monoclinic ordered GeS₀.₅Te₀.₅ in Cm, +1% isotropic strain within the (001) plane; DFT-r2SCAN (remark: doubtful: it relaxed to a cell whose proportions differ from the given one's by over 8%); calculated smallest valence-to-conduction band gap at the same k-point 1.010 eV
HgZn4Se3Te2 in R3m; DFT-HSE06; calculated smallest valence-to-conduction band gap at the same k-point 0.370 eV